BaCaMnTe3 in Pnma was studied in r2SCAN+rVV10, where its average phonon frequency of the Ba atoms equals 82 1/cm, its average phonon frequency of the Ca atoms equals 116 1/cm, its average phonon frequency of the Mn atoms equals 164 1/cm and its average phonon frequency of the Te atoms equals 90 1/cm. Within r2SCAN+rVV10, a statistically disordered mixed crystal of (SbxBi1−x)2Se3 (x = 0.625) in Pnma is found to have an atomic volume of 28.1 Å³ per atom. ThHSI in R3m was studied in HSE06, where its calculated E_g equals 4.11 eV. Within r²SCAN, Y4Mg3Fe2 in P2/m is found to have a density of states at the Fermi level of 0.75 per eV per atom. A (0001) slab of PtLiSb2 in P-3m1 was studied in r²SCAN, where its specific surface energy equals 0.50 J m-2. Within r2SCAN+rVV10, ordered AuTe0.5Se0.5 in Cm is found to have a volume-normalised absorption cross-section of a small spherical particle in water over 400–700 nm of 16 μm²/μm³ and a volume-normalised absorption cross-section of a small spherical particle in water over 700–1350 nm of 2.5 μm²/μm³. spinel Cr2HgS4 was studied in HSE06 (remark: without LO-TO splitting), where its top zone-centre optical mode equals 386 1/cm. SrCa2Pd7B2 in R-3m was studied in r²SCAN, where its average Sr Bader charge equals 1.36 e, its average Ca Bader charge equals 1.37 e, its average Pd Bader charge equals -0.61 e and its average B Bader charge equals 0.09 e. amorphous germanium-tellurium-selenium (21 at.% Ge, 11 at.% Te and 68 at.% Se) was studied in r2SCAN+rVV10 (remark: a learned potential made the glass), where its electronic dielectric constant equals 7.28 and its ε(0) equals 9.96. ZnCr4C2P in P-6m2 was studied in r²SCAN, where its zz component of the Zn electric-field-gradient tensor in its principal axis system equals -10.4 ×10²¹ V/m², its asymmetry parameter η of the Zn EFG tensor equals 0.00, its size of the Zn NMR quadrupolar coupling C_Q equals 30.6 MHz, its Zn NQR frequency ν_NQR (highest line) equals 9.19 MHz, its zz component of the C electric-field-gradient tensor in its principal axis system equals 0.39 ×10²¹ V/m² and its asymmetry parameter η of the C EFG tensor equals 0.00. Within PBEsol, HfMg6O8 in Fm-3m is found to have an atomic volume of 10.5 Å³ per atom. PdFr2H6 in Fm-3m was studied in r²SCAN, where its calculated E_g equals 3.76 eV.